Calculated properties

With MACE-MPA-0 (machine-learned potential), we obtain for FeMn2O6V [P4/mmm] a volume of the conventional unit cell of 113.7 Å³ and a number of atoms in the cell of 10. With DFT-PBEsol, we obtain for GeHf3O8 [P-43m] a unit-cell volume of 126.9 Å³, a number of atoms in the cell of 12 and a volume per atom of 10.57 Å³. Calculations on Ga4N3As [P3m1] with DFT-PBEsol yield a volume of the conventional unit cell of 109.9 Å³, a number of formula units Z of 1 and a volume per atom of 13.73 Å³. Calculations on Cd3Hg2Se3Te2 [Cm] with DFT-r2SCAN yield a volume of the unit cell of 631.3 Å³, a number of atoms in the cell of 20 and a volume per atom of 31.56 Å³. Calculations on BrCl2Rb [R-3m] with DFT-HSE06 yield a unit cell volume (hexagonal axes) of 386.6 Å³ and a number of formula units Z of 3. With r2SCAN+rVV10, we obtain for CaHSeI [P3m1] a unit cell volume (4 atoms) of 116.6 Å³. Calculations on beta-SiZr [Cmcm] with DFT-PBEsol yield a unit-cell volume of 137.9 Å³ and a number of formula units Z of 4. With DFT-r2SCAN, we obtain for BaCd2O3 [Pmmn] a unit-cell volume of 192.6 Å³, a number of formula units Z of 2 and a volume per atom of 16.05 Å³.